{"formula": "NiTa2S6", "case": "neutral S vacancy (next to 1 Ni) in a sheet, 27-atom cell, from the pure elements", "xc": "hybrid DFT (HSE06)", "remark": "doubtful: it includes the strain energy of another functional's geometry", "E_form [eV]": 2.20}
{"formula": "CrLaMnO₈Sr₃", "sg": "No. 38", "xc": "r2SCAN+U shifted to the HSE06 gap", "refractive index along the a axis at 589 nm": 2.15, "refractive index along the b axis at 589 nm": 2.15, "n_c(589 nm)": 2.18}
{"formula": "InPd₃Sn₂", "sg": "No. 187", "xc": "PBEsol+DMFT", "long-time d-shell moment in the paramagnet (maximum over sites) [μ_B]": 0.014, "maximum instantaneous local moment of a d shell [μ_B]": 0.685, "quasiparticle mass enhancement 1/Z": 1.011}
{"formula": "MgMoO₆Ra₂", "sg": "No. 225", "case": "for T = 600 K", "xc": "DFT (r2SCAN)", "lattice thermal conductivity [W/m-K]": 2.8, "isotopically pure lattice thermal conductivity [W/m-K]": 2.8, "phonon thermal conductivity for a grain size of 100 nm [W/m-K]": 2.2, "lattice component of thermal diffusivity [mm²/s]": 1.0, "volumetric heat capacity at constant volume [MJ/(m³ K)]": 2.80, "heat-capacity-weighted anharmonic linewidth-to-frequency ratio in percent": 5.6}